| Compound | Space group | Method | Result |
|---|---|---|---|
| monoclinic Ir7NiSi4 | Pm | a learned potential, harmonic, on a structure that the potential relaxed and DFT didn't | first phononic band gap edge ratio from a machine-learned interatomic potential (upper/lower, 1 when there is no gap) 1.13; zero-point energy from a machine-learned potential 37.8 meV/atom; vibrational entropy at 298 K by a learned potential 365 J/(mol K) |
| hexagonal Rh9Y2B6 | P6/mmm | r²SCAN | energy above the convex hull 0.0 meV/atom; E_coh 6.25 eV atom⁻¹; N(EF) 0.18 per eV per atom; unenhanced Sommerfeld coefficient γ 7.1 mJ/(mol K²); crystal density 8.48 g cm⁻³ |